formula	space group	functional	remark	result
GaAlO3	R32	r²SCAN	signs depend on the cell's orientation	ions' part of the Pockels coefficient (r11) 0.03 pm/V; ions' part of the Pockels coefficient (r41) 0.07 pm/V
Cu2CdSiSe2S2	C2	r²SCAN	signs depend on the cell's orientation	ions' part of the Pockels coefficient (r32) 0.83 pm/V; ions' part of the Pockels coefficient (r43) 0.57 pm/V; ions' part of the Pockels coefficient (r12) -0.66 pm/V; ions' part of the Pockels coefficient (r63) 0.59 pm/V; ions' part of the Pockels coefficient (r52) 0.54 pm/V; ions' part of the Pockels coefficient (r61) -0.44 pm/V
BaY6Si3B6O24F2	P3m1	r²SCAN	signs depend on the cell's orientation	ions' part of the Pockels coefficient (r33) -2.39 pm/V; ions' part of the Pockels coefficient (r51) 0.70 pm/V; ions' part of the Pockels coefficient (r13) 0.42 pm/V; ions' part of the Pockels coefficient (r22) 0.04 pm/V
tungsten disulfide (WS2)	P-6m2	r2SCAN and r2SCAN+rVV10	signs depend on the cell's orientation	ions' part of the Pockels coefficient (r22) -0.02 pm/V
RhPS	P213	r²SCAN	signs depend on the cell's orientation	ions' part of the Pockels coefficient (r41) -0.16 pm/V